formula  symmetry  method  result
Si2(CN2)N2  Pba2  r2SCAN+rVV10  conventional cell volume (Z = 4) 356.2 Å³
Ge5O(AsO4)6  P-31c  r2SCAN+rVV10  conventional cell volume 1026 Å³; number of atoms in the cell 72; volume per atom 14.25 Å³
Y2FeNi3P4  P-4m2  r²SCAN  conventional cell volume 142.9 Å³; number of atoms in the cell 10
Cs4CoO2I  Immm  r²SCAN  conventional cell volume (16 atoms) 677.6 Å³
Mo3Co2Cu3  P-62m  r²SCAN  conventional cell volume 105.3 Å³; number of atoms in the cell 8
Ca2LaInO  P4/mmm  MACE-MPA-0 (machine-learned potential)  conventional cell volume 122.3 Å³; number of formula units Z 1; volume per atom 24.46 Å³
B2AlSb3  P3m1  PET-MAD-S 1.6 (machine-learned potential)  conventional cell volume 257.8 Å³; number of formula units Z 2
Mn2Fe2PS3  Amm2  r²SCAN  conventional cell volume (16 atoms) 255.8 Å³; volume per atom 15.99 Å³
CsZnP  P63/mmc  SCAN  conventional cell volume 168.6 Å³; number of formula units Z 2
NiPdSn8  C222  r²SCAN  conventional cell volume 469.4 Å³; number of formula units Z 2
Hf2NbZn  P4/mmm  HSE06  conventional cell volume (Z = 1) 77.57 Å³
PtCoAl  Pnma  PBEsol  conventional cell volume 155.6 Å³; number of atoms in the cell 12; volume per atom 12.97 Å³
AlSiO3  P-31m  HSE06  conventional cell volume (Z = 2) 107.3 Å³; volume per atom 10.73 Å³
Mn2Rh3Ge  P-3m1  r2SCAN+rVV10  conventional cell volume (Z = 1) 81.84 Å³
FeSbO3F  Amm2  r2SCAN+U  conventional cell volume 142.7 Å³; number of atoms in the cell 12
Sn2OF2  P42/nmc  SevenNet-l3i5 (machine-learned potential)  conventional cell volume 361.4 Å³; number of formula units Z 4